DFT results

| Compound | Space group | Method | EFG tensor eigenvalue V_zz for Ca [×10²¹ V/m²] | η_Q(Ca) | Magnitude of the Ca quadrupole coupling constant [MHz] | Highest zero-field quadrupole resonance frequency of the Ca nuclei [MHz] | EFG tensor eigenvalue V_zz for Ga [×10²¹ V/m²] | η_Q(Ga) |
|---|---|---|---|---|---|---|---|---|
| calcium palladium gallium germanide Ca₂Pd₃GaGe₄ | P-4m2 | r2SCAN | 1.47 | 0.28 | 1.45 | 0.308 | -3.36 | 0.00 |